compound & space group & method & remark & net magnetic moment [μB per formula unit] \\
\hline
Zr$_{3}$InBa$_{16}$O$_{24}$ & P1 & r²SCAN0 & the magnetic order is undecided & 1.00 \\
In$_{2}$SbP$_{2}$F$_{12}$Cl$_{3}$ & P1 & r²SCAN+rVV10 & - & 0.00 \\
Sb$_{16}$Se$_{21}$S$_{3}$ & P-1 & r²SCAN+rVV10 & - & 0.00 \\
SbAsO4 & P21/m & r²SCAN+rVV10 & - & 0.00 \\